{"compound": "orthorhombic Ti₆NbSb (titanium niobium antimonide)", "space_group": "Amm2", "method": "r²SCAN", "shear modulus [GPa]": 40.3, "modulus of elasticity [GPa]": 108, "Poisson's ratio (μ)": 0.34, "density ρ [g/cm3]": 5.87, "incompressibility K [GPa]": 113, "A^U": 2.4}
{"compound": "GdTa3O9", "space_group": "P21/m", "method": "r²SCAN", "shear modulus [GPa]": 93, "modulus of elasticity [GPa]": 230}
{"compound": "MgZnZrO4", "space_group": "Imma", "method": "r²SCAN", "shear modulus [GPa]": 74.4, "modulus of elasticity [GPa]": 192, "Poisson's ratio (μ)": 0.29, "density ρ [g/cm3]": 4.95, "incompressibility K [GPa]": 151, "A^U": 0.52}
{"compound": "monoclinic intermetallic SrBi₂", "space_group": "P2₁/m", "method": "r2SCAN+rVV10", "shear modulus [GPa]": 20, "modulus of elasticity [GPa]": 49}
{"compound": "Heusler YCu₂In", "space_group": "Fm3̄m", "method": "r²SCAN", "shear modulus [GPa]": 42.1, "modulus of elasticity [GPa]": 110, "Poisson's ratio (μ)": 0.31, "density ρ [g/cm3]": 7.66, "incompressibility K [GPa]": 94.4, "A^U": 0.13}
{"compound": "orthorhombic CaGe₂S₄", "space_group": "Pnma", "method": "r²SCAN", "shear modulus [GPa]": 19.6, "modulus of elasticity [GPa]": 51.4, "Poisson's ratio (μ)": 0.31, "density ρ [g/cm3]": 3.06, "incompressibility K [GPa]": 45.1, "A^U": 0.33}
{"compound": "cubic Ni₄Fe₄PdS₈ (nickel iron palladium sulfide)", "space_group": "F4̄3m", "method": "r²SCAN", "shear modulus [GPa]": 30.3, "modulus of elasticity [GPa]": 80.9, "Poisson's ratio (μ)": 0.34, "density ρ [g/cm3]": 4.99, "incompressibility K [GPa]": 82.3, "A^U": 0.13}
{"compound": "orthorhombic intermetallic SrCo₂In₅", "space_group": "Immm", "method": "r²SCAN", "shear modulus [GPa]": 33.9, "modulus of elasticity [GPa]": 84.8, "Poisson's ratio (μ)": 0.25, "density ρ [g/cm3]": 7.12, "incompressibility K [GPa]": 56.3, "A^U": 0.14}
{"compound": "orthorhombic intermetallic Sc₆Co₅Pt", "space_group": "Cmmm", "method": "r²SCAN", "shear modulus [GPa]": 66.0, "modulus of elasticity [GPa]": 165, "Poisson's ratio (μ)": 0.25, "density ρ [g/cm3]": 6.59, "incompressibility K [GPa]": 108, "A^U": 0.01}
{"compound": "orthorhombic Ba₂As₂S₅", "space_group": "Pca2₁", "method": "r2SCAN+rVV10", "shear modulus [GPa]": 17.2, "modulus of elasticity [GPa]": 43.6, "Poisson's ratio (μ)": 0.27, "density ρ [g/cm3]": 4.08, "incompressibility K [GPa]": 31.0, "A^U": 0.36}
{"compound": "Mn2O(PO4)", "space_group": "C2/c", "method": "r2SCAN+U", "shear modulus [GPa]": 63.9, "modulus of elasticity [GPa]": 166, "Poisson's ratio (μ)": 0.30, "density ρ [g/cm3]": 3.97, "incompressibility K [GPa]": 131, "A^U": 0.48}
{"compound": "monoclinic Cd₂Sn₃O₈ (cadmium tin oxide)", "space_group": "C2/m", "method": "r²SCAN", "shear modulus [GPa]": 36, "modulus of elasticity [GPa]": 98}